Within HSE06 hybrid DFT, Cd3Pb2STe4 (R3m) (on the lattice of Cd3Hg2STe4) is found to have a calculated band-gap energy of 1.00 eV.